Computed values

Calculations on Ag6ZnF12 [R-3] with DFT (r2SCAN) yield a density of states at the Fermi energy of 0.36 per eV per atom.

Calculations on ZrW$_{14}$Mo [No. 65] with DFT (r2SCAN) yield a density of states at the Fermi energy of 0.38 per eV per atom.